First-principles data

formula, space group, theory, result, observed
Rh2AsO6, P42/mnm, r2SCAN meta-GGA, Curie temperature 86 K; mean field temperature 146 K; Curie Weiss temperature 146 K; magnon bandwidth 374 meV, -
Mn2NbTi3, "P4/mmm, tetragonal", r2SCAN meta-GGA, Curie temperature 485 K; mean field temperature 672 K; Curie Weiss temperature 672 K, -
NbSrF6, "R-3m, rhombohedral", r2SCAN meta-GGA, Curie temperature 0.50 K; mean field temperature 0.69 K; Curie Weiss temperature 0.69 K; magnon bandwidth 0.55 meV; spin wave stiffness 1.8 meV Å²; exchange stiffness 0.00 pJ/m, -
VFeSb, F-43m, r2SCAN meta-GGA, Curie temperature 847 K; mean field temperature 1950 K; Curie Weiss temperature -6080 K; magnon bandwidth 634 meV, -
BaCu2Te2O6Cl2, "P21, monoclinic", r2SCAN+U, Curie temperature 18 K; mean field temperature 41 K; Curie Weiss temperature -45 K; magnon bandwidth 21 meV, -
PdNi5S8, "F-43m, cubic", r2SCAN meta-GGA, Curie temperature 105 K; mean field temperature 135 K; Curie Weiss temperature -109 K; magnon bandwidth 293 meV, -
CrGaF6, "R-3, rhombohedral", r2SCAN+U, Curie temperature 4.1 K; mean field temperature 5.2 K; Curie Weiss temperature 5.2 K; magnon bandwidth 1.2 meV; spin wave stiffness 3.8 meV Å²; exchange stiffness 0.05 pJ/m, -
MgMn2Si4O12, C2, r2SCAN+U, Curie temperature 12 K; mean field temperature 20 K; Curie Weiss temperature 2.6 K; magnon bandwidth 5.0 meV, -
CuVO3, Im-3, r2SCAN meta-GGA, Curie temperature 288 K; mean field temperature 353 K; Curie Weiss temperature 353 K, CuVO3 (α): Curie-Weiss temperature = -154 K
RbSnS2O8, "P-3, trigonal", r2SCAN meta-GGA, Curie temperature 4.7 K; mean field temperature 9.7 K; Curie Weiss temperature 9.7 K; magnon bandwidth 7.5 meV, -
Cr3SbP6O24, "P1, triclinic", r2SCAN+U, Curie temperature 179 K; mean field temperature 366 K; Curie Weiss temperature 286 K; magnon bandwidth 252 meV; spin wave stiffness 280 meV Å²; exchange stiffness 1.3 pJ/m, -
Na3GdMn3O15As3, "P63/m, hexagonal", r2SCAN+U, Curie temperature 39 K; mean field temperature 126 K; Curie Weiss temperature 72 K; magnon bandwidth 34 meV; spin wave stiffness 12 meV Å²; exchange stiffness 0.28 pJ/m, -